Simulation summary

According to r²SCAN, triiron silicide (Fm-3m) has a volume of the unit cell (Z = 4) of 178.0 Å³. According to r²SCAN, Al3 Ge2 Lu3 Pt1 (P-62m) has a volume of the unit cell (9 atoms) of 168.0 Å³ and a volume per atom of 18.67 Å³. At the GGA-PBE level, Cu1 Li1 Nb1 Zr1 (Pmm2) shows a volume of the unit cell (8 atoms) of 132.9 Å³. At the r2SCAN+U level, Br8 Ca2 Pu1 Tl1 (P2/m) shows a volume of the unit cell of 429.8 Å³ and a number of atoms in the cell of 12.